DFT results

With PET-MAD-S 1.6 (machine-learned potential), we obtain for Al8As3PSb4 (space group R-3m, No. 166) a conventional cell volume (hexagonal axes) of 987.4 Å³ and a number of formula units Z of 3.

Calculations on Mn2Rh2B (manganese rhodium boride) (space group P4/mmm, No. 123) with DFT (r2SCAN) yield a volume of the unit cell (5 atoms) of 66.25 Å³.

Calculations on Ag8C31N24S (space group P1, No. 1) with r²SCAN+D4 yield a volume of the unit cell (64 atoms) of 964.5 Å³.

With r²SCAN+rVV10, we obtain for PdTl2Br2Cl2 (space group Cmmm, No. 65) a volume of the unit cell (Z = 2) of 435.8 Å³.

With DFT (r2SCAN), we obtain for La3Cu4Zn4 intermetallic (space group Immm, No. 71) a volume of the unit cell (Z = 2) of 429.2 Å³.

With r²SCAN+D3(BJ), we obtain for CuCN2 (space group Cmcm, No. 63) a volume of the conventional unit cell of 168.7 Å³ and a number of formula units Z of 4.

Calculations on KCrS (potassium chromium sulfide) (space group P4/nmm, No. 129) with DFT (r2SCAN) yield a unit-cell volume (6 atoms) of 132.4 Å³.

Calculations on SrYZn intermetallic (space group I4/mmm, No. 139) with BEEF-vdW yield a cell volume V (Z = 4) of 393.8 Å³ and a volume per atom of 32.82 Å³.

Calculations on ordered PbGe0.5Sn0.5 (space group P3m1, No. 156) with vdW-DF3-opt1 yield a unit cell volume (8 atoms) of 280.1 Å³.

With DFT (LDA), we obtain for In2SeS (space group P-3m1, No. 164) a volume of the conventional unit cell of 214.0 Å³ and a number of formula units Z of 2.

Calculations on HfGeSi2O8 (space group C2, No. 5) with DFT-PBEsol yield a cell volume of 413.9 Å³ and a number of formula units Z of 2.

With DFT (LDA), we obtain for α-AgGaO2 (space group R-3m) a cell volume V (hexagonal axes, Z = 3) of 137.4 Å³.

Calculations on KTl2Br3 (potassium thallium bromide) (space group Immm, No. 71) with DFT-PBEsol yield a unit-cell volume (12 atoms) of 422.9 Å³ and a volume per atom of 35.24 Å³.

Calculations on Mo2RuTe4 (molybdenum ruthenium telluride) (space group P-1, No. 2) with PET-OMAD-S (machine-learned potential) yield a unit cell volume (14 atoms) of 341.9 Å³.

Calculations on NbTaGe (niobium tantalum germanide) (space group Fmmm, No. 69) with DFT (r2SCAN) yield a cell volume V (24 atoms) of 414.6 Å³.

With DFT-PBEsol, we obtain for CrVO4-type TlPO4 a volume of the unit cell (Z = 4) of 315.9 Å³.

With DFT (r2SCAN), we obtain for LiBr·H2O (space group Cmcm) a cell volume (Z = 8) of 507.2 Å³ and a volume per atom of 12.68 Å³.

Calculations on Zn3AgKS2O2 (space group Cm, No. 8) with DFT (LDA) yield a unit cell volume of 287.2 Å³ and a number of atoms in the cell of 18.

With MACE-MPA-0 (machine-learned potential), we obtain for Mg2TiNbO6 (space group R3) a volume of the conventional unit cell (hexagonal axes, 30 atoms) of 330.2 Å³ and a volume per atom of 11.01 Å³.

Calculations on CoNi3GeSi3 (space group Pm) with PET-OMat-S (machine-learned potential) yield a cell volume (Z = 1) of 99.16 Å³.

With DFT-PBE, we obtain for NaCl-type ThN a volume of the unit cell of 138.6 Å³ and a number of formula units Z of 4.

With PBE+D3(BJ), we obtain for LiAg2Al (space group Fm-3m) a volume of the unit cell of 240.1 Å³ and a number of formula units Z of 4.

Calculations on Fe4Al3CrO12 (space group R3) with r²SCAN+U yield a volume of the unit cell (hexagonal axes) of 570.6 Å³ and a number of formula units Z of 3.

Calculations on C15 TaV2 (space group Fd-3m) with PET-MAD-S 1.6 (machine-learned potential) yield a volume of the conventional unit cell of 357.9 Å³ and a number of formula units Z of 8.